Computed values

According to DFT (r2SCAN), Ca5AuGa2 (space group I4/mcm) has an interband imaginary permittivity ε″ at 0.5 eV of 69, an interband imaginary permittivity ε″ at 0.75 eV of 39, an interband imaginary permittivity ε″ at 1 eV of 29, an interband imaginary permittivity ε″ at 1.25 eV of 20, an interband imaginary permittivity ε″ at 1.5 eV of 21 and an interband imaginary permittivity ε″ at 2 eV of 14.
According to DFT (r2SCAN), Ca2RhPt3Sn4 (space group P-4m2) has a reflectivity (450 nm) of 43 %, a reflectivity (550 nm) of 61 %, a reflectivity (633 nm) of 66 % and a reflectivity (650 nm) of 66 %.
At the SG4 level, Pt4Zn3Au (space group Fmm2) shows a formation energy per atom of -0.3 eV per atom.
At the DFT (r2SCAN) level, Mg3Pt2Sn (space group Pmc21) shows a product of resistivity and electron mean free path along the least favourable axis of 19.6 ×10⁻¹⁶ Ω m².
At the PET-OMat-S (machine-learned potential) level, LiBeSb (space group P63mc) shows a formation energy per atom of -0.3 eV per atom.
According to DFT (r2SCAN), BaSrGeAs2 (space group P21) has an average electron effective mass of 0.52 m0.
According to r2SCAN-L, GeSi7C2 (space group Imm2) (+2.25% shear strain between [010] and [001]) has an average DOS within approximately ±0.2 eV of the Fermi level of 0.053 states/eV per atom.
At the DFT (r2SCAN) level, LuB3 (space group Pmma) shows a bulk modulus B0 of 186 GPa.